Calculated properties

Task: estimate the DFT-r2SCAN result for As2 Cu1 K1 Mn2 [No. 139].
Answer: unit cell volume (12 atoms) 276.0 Å³

Q: What does PET-OMat-S (machine-learned potential) give for Ir4 Mn1 [No. 12]?
A: The unit cell volume (Z = 2) is 141.1 Å³ and the volume per atom is 14.11 Å³.

Task: estimate the DFT (LDA) result for antifluorite Mg2Ge [Fm-3m].
Answer: unit cell volume 248.8 Å³, number of formula units Z 4 and volume per atom 20.73 Å³

Task: estimate the WC result for BaSe3 (barium triselenide) [No. 113].
Answer: unit cell volume (Z = 2) 216.9 Å³